DFT (r2SCAN) gives RhZn5 [Cmmm] an avg. Bader vol. (Rh) of 17.5 Å³ and an avg. Bader vol. (Zn) of 12.9 Å³. DFT (PBEsol) predicts that BaSeSnTe [Pmm2] has a m_h* (harmonic average over directions) of 0.137 m₀.